BaAl4 (I4/mmm), (110) surface
functional: r²SCAN+rVV10
E_surf: 1.07 J m-2

BaOsSi(001) slab (P4/nmm, tetragonal)
functional: PBE
E_surf: 0.13 J m-2

Fe3Ni2(0001) slab (R-3m, rhombohedral), 8.1 Å thick film
functional: PBEsol
E_surf: 2.60 J m-2

MnP-type PdSi (Pnma), (010) surface, 3.5 Å film
functional: PBE
E_surf: 1.25 J m-2